Simulation summary

Calculations on NiAuS2 (space group R-3m) with DFT-r2SCAN yield an average imaginary part of the interband relative permittivity (800–2500 nm) of 14. With DFT-r2SCAN, we obtain for strontium metasilicate (space group P-1) a heat capacity per unit mass at 300 K of 0.534 J/(g K). Calculations on RbAuBr3 (space group C2/m) with r²SCAN+rVV10 shifted to the HSE06 gap yield a calculated absorption onset relative to the band gap of 0.09 eV, an absorption coefficient at 589 nm from direct transitions of 34 per μm and a limiting efficiency of a 0.5-micrometre-thick solar cell based on the direct absorption spectrum of 23.3 %. With r²SCAN+rVV10, we obtain for As3Se2 (space group R-3m) an Im ε_inter at ħω = 0.5 eV of 20, an Im ε_inter at ħω = 0.75 eV of 11, an Im ε_inter at ħω = 1 eV of 11, an Im ε_inter at ħω = 1.25 eV of 8.8, an Im ε_inter at ħω = 1.5 eV of 12 and an Im ε_inter at ħω = 2 eV of 10. With r²SCAN+U shifted to the HSE06 gap, we obtain for InMoOF2 (space group P4/mmm) a calculated absorption onset relative to the band gap of 0.83 eV, a direct-transition absorption onset at α = 10 × 10⁴ cm⁻¹ of 2.90 eV, an absorption coefficient at 589 nm from direct transitions of 0.45 per μm and a limiting efficiency of a 0.5-micrometre-thick solar cell based on the direct absorption spectrum of 12.3 %. Calculations on Y3SbS6 (space group R-3) with DD-r²SCANH with spin-orbit coupling yield a difference between the lowest direct and fundamental band gaps (E_dir − E_g) in DD-r2SCANH of 0.22 eV. With DFT-r2SCAN, we obtain for NaPO2F2 (space group P-1) a ΔE_hull of 0.0 meV per atom, a cohesive energy of 4.64 eV/atom and a ρ_calc of 2.39 g cm⁻³. Calculations on Ta3Ru deposited on amorphous HfO2 with DFT-r2SCAN (remark: a learned potential made the glass; this method failed a lab check: effective work function on HfO₂) yield an effective work function of 3.826 eV. With r²SCAN+rVV10, we obtain for K3SnGe2Br9 (space group P-3m1) an average volume per atom of 34.2 Å3/atom. Calculations on Rb2NpCl6 (space group Fm-3m) with r²SCAN+U yield a Np–Cl nearest-neighbor distance of 2.60 Å and a Rb–Cl nearest-neighbor distance of 3.70 Å. Calculations on CaCuAuP (space group P4/nmm) with DFT-r2SCAN yield a resistivity–mean free path product along the worst axis of 116 ×10⁻¹⁶ Ω m². Calculations on hole transport in 3R-CuRhO2 with r²SCAN + spin-orbit coupling (remark: The undoped crystal's own electrons and holes change the coefficient by 10 μV/K or more up to 10¹⁹ per cm³ at 900 K, and the second set's often at heavier doping and lower temperature too. Those values, of which some even have their sign reversed, hang on the gap, and on giving electrons and holes the same relaxation time. r2SCAN usually makes a gap too narrow. HSE06 gives these bands a gap of 2.26 eV) yield a S (900 K, doping 1e+18 cm⁻³) of -235 μV K⁻¹, a S (900 K, doping 1e+19 cm⁻³) of 519 μV K⁻¹, a S (900 K, doping 1e+20 cm⁻³) of 444 μV K⁻¹ and a S (900 K, doping 1e+21 cm⁻³) of 248 μV K⁻¹. Calculations on Ti on Sr's site in Ruddlesden-Popper Sr2TiO4 (space group I4/mmm) with r²SCAN with HSE06 band edges (remark: further charges may be stable) yield a trap level E_t − E_v (2+/1+) of 3.38 eV. Calculations on MgMn4Se2Te3 (space group I-4m2) with DFT-HSE06 yield a calculated band-gap energy of 1.81 eV. Calculations on tetragonal HfSiS(001)/orthorhombic LiC(011) with r²SCAN+rVV10 with HSE06 band edges (remark: this method failed a lab check: a barrier's change between two metals on one substrate) yield an n-SBH of 2.70 eV and a p-SBH of 1.94 eV. Calculations on silver zinc phosphate (space group P21) with DFT-r2SCAN yield a P–O nearest-neighbor distance of 1.54 Å, a Zn–O nearest-neighbor distance of 1.93 Å and an Ag–O nearest-neighbor distance of 2.34 Å.